Task: estimate the DFT (r2SCAN) result for CsCuSe2 (P21/c).
Answer: cell volume (Z = 4) 541.8 Å³

Q: What does SevenNet-0 (machine-learned potential) give for tetragonal KYHf2O6 (potassium yttrium hafnium oxide) (P4/mmm)?
A: The cell volume is 137.4 Å³ and the number of atoms in the cell is 10.

Task: estimate the DFT-PBEsol result for rhombohedral Sc6InN7 (scandium indium nitride) (R-3m).
Answer: cell volume (hexagonal axes) 476.0 Å³ and number of formula units Z 3

Task: estimate the HISS result for orthorhombic SrCaZnBiAs (Cmc21).
Answer: cell volume 560.9 Å³, number of atoms in the cell 20 and volume per atom 28.04 Å³

Task: estimate the DFT-PBEsol result for cubic Cs3YBr6 (cesium yttrium bromide) (Fm-3m).
Answer: cell volume 1796 Å³ and number of formula units Z 4

Q: What does DFT-PBEsol give for tetragonal intermetallic Cr2Ga (I4/mcm)?
A: The cell volume is 152.6 Å³ and the number of atoms in the cell is 12.

Task: estimate the r²SCAN+U result for szmikite (MnSO4·H2O).
Answer: cell volume (Z = 4) 385.9 Å³

Q: What does r²SCAN+rVV10 give for trigonal C6P2O5 (P321)?
A: The cell volume is 164.1 Å³, the number of formula units Z is 1 and the volume per atom is 12.62 Å³.

Q: What does DFT (r2SCAN) give for tetragonal intermetallic CoCu3Al4 (P4/mmm)?
A: The cell volume is 100.2 Å³ and the number of atoms in the cell is 8.

Task: estimate the PET-OMat (a learned potential that was trained on PBE), at its own relaxed structure and not DFT's result for hexagonal potassium tetrasilicate (P63/m).
Answer: cell volume (Z = 2) 375.3 Å³

Q: What does DFT-PBEsol give for tetragonal ordered Sn0.5Ge0.5Te (P4/mmm)?
A: The cell volume is 113.9 Å³, the number of atoms in the cell is 4 and the volume per atom is 28.49 Å³.

Q: What does hybrid DFT (HSE06) give for cubic Cd6PtO8 (cadmium platinum oxide) (Fm-3m)?
A: The cell volume (60 atoms) is 811.8 Å³.

Q: What does DFT (r2SCAN) give for SrGd2PdO5 (P4/mbm)?
A: The cell volume (18 atoms) is 248.9 Å³.

Q: What does DFT-PBEsol give for trigonal Zr4In2BO (P-3m1)?
A: The cell volume (8 atoms) is 145.2 Å³ and the volume per atom is 18.16 Å³.

Q: What does DFT-PBEsol give for SnSiO4 (P21)?
A: The cell volume is 215.6 Å³, the number of formula units Z is 2 and the volume per atom is 17.97 Å³.

Q: What does PET-OMat-S+D3(BJ) (machine-learned potential) give for monoclinic SnSSe (Cm)?
A: The cell volume is 438.5 Å³ and the number of formula units Z is 6.

Task: estimate the MACE-MPA-0 (machine-learned potential) result for monoclinic InGa3NSb3 (Cm).
Answer: cell volume 382.9 Å³, number of atoms in the cell 16 and volume per atom 23.93 Å³

Task: estimate the SCAN result for monoclinic TlAsSe2 (P21/c).
Answer: cell volume (Z = 16) 1822 Å³

Task: estimate the r²SCAN+SOC result for tetragonal intermetallic HfCu5Al4 (P4/mmm).
Answer: cell volume 136.1 Å³ and number of formula units Z 1

Q: What does MS-PBEl give for tetragonal ordered CsNaSe0.5Te0.5 (P4mm)?
A: The cell volume is 233.9 Å³, the number of atoms in the cell is 6 and the volume per atom is 38.98 Å³.

Task: estimate the DFT (r2SCAN) result for trigonal Hf12Ti5N18 (hafnium titanium nitride) (P-3m1).
Answer: cell volume (35 atoms) 397.9 Å³ and volume per atom 11.37 Å³

Q: What does r²SCANh give for scheelite-type lead molybdate?
A: The cell volume is 357.4 Å³ and the number of atoms in the cell is 24.

Q: What does MACE-MPA-0 (machine-learned potential) give for Mg3P2 (Ia-3)?
A: The cell volume (Z = 16) is 1730 Å³ and the volume per atom is 21.62 Å³.

Q: What does Stillinger-Weber (force field) give for CdZn2S2Se (R3m)?
A: The cell volume (hexagonal axes, Z = 3) is 400.3 Å³.

Q: What does DFT (r2SCAN) give for ScNiGe (P63/mmc)?
A: The cell volume (Z = 2) is 92.70 Å³.

Q: What does PET-MAD-S 1.6 (machine-learned potential) give for TiTa (Pm-3m)?
A: The cell volume is 34.94 Å³, the number of atoms in the cell is 2 and the volume per atom is 17.47 Å³.

Q: What does r²SCAN+U give for monoclinic TlMnF4 (thallium manganese fluoride) (C2/c)?
A: The cell volume is 362.6 Å³ and the number of atoms in the cell is 24.

Task: estimate the DFT (LDA) result for rhombohedral Ta2VC2 (tantalum vanadium carbide) (R-3m).
Answer: cell volume (hexagonal axes) 172.9 Å³ and number of formula units Z 3

Q: What does DFT-PBE give for trigonal intermetallic Ni2GaAl2 (P3m1)?
A: The cell volume is 69.76 Å³ and the number of atoms in the cell is 5.

Q: What does DFT (r2SCAN) give for SiSn (P63mc)?
A: The cell volume is 108.7 Å³ and the number of formula units Z is 2.

Q: What does SevenNet-l3i5 (machine-learned potential) give for MnAg (Pm-3m) (remark: not the ground state)?
A: The cell volume (2 atoms) is 32.90 Å³.

Task: estimate the hybrid DFT (HSE06) result for orthorhombic ZnScGaO4 (zinc scandium gallium oxide) (Imma).
Answer: cell volume 311.6 Å³, number of atoms in the cell 28 and volume per atom 11.13 Å³